Computed values

Formula & Space group & Functional & Result \\
\hline
orthorhombic LaAsSe & Pnma & r2SCAN+rVV10 & magnetic moment per formula unit 0.00 μB \\
rhombohedral K2BeSnSb2 & R3m & DFT (r2SCAN) & total magnetic moment 0.00 μB/formula unit \\